Calculated properties

r²SCAN gives Pd3S2 (space group R32) a Bader partial charge averaged over Pd sites of 0.26 e and a Bader partial charge averaged over S sites of -0.39 e.
r2SCAN+rVV10 predicts that ordered Na1.5Li0.5PuSe3 (space group C2/m, No. 12) has a Bader partial charge averaged over Na sites of 0.86 e, a Bader partial charge averaged over Li sites of 0.91 e, a Bader partial charge averaged over Pu sites of 1.84 e and a Bader partial charge averaged over Se sites of -1.19 e.